Calculated properties

[WC] Pt4Bi7Sb in R3: unit cell volume (hexagonal axes, Z = 3) = 922.2 Å³
[vdW-DF2] ZrTiCu in P4/nmm: volume of the unit cell = 109.3 Å³, number of formula units Z = 2
[DFT-r2SCAN] Ce4Sb3 in I-43d: conventional cell volume = 893.8 Å³, number of atoms in the cell = 28
[DFT-r2SCAN] Mg2PtF2 in P-3m1: unit cell volume = 67.95 Å³, number of formula units Z = 1